Simulation summary

Crystal	Symmetry	Method	Result
CsMgI3	P63/mmc, No. 194	r2SCAN+rVV10	conventional cell volume (Z = 2) 400.6 Å³
C15 LaNi2	Fd-3m	TM	conventional cell volume 381.7 Å³; number of atoms in the cell 24
Sb4Te	C2/m, No. 12	r2SCAN+D4	conventional cell volume (Z = 4) 639.8 Å³
Zr4In2CO	P-3m1, No. 164	r2SCAN meta-GGA	conventional cell volume 143.0 Å³; number of atoms in the cell 8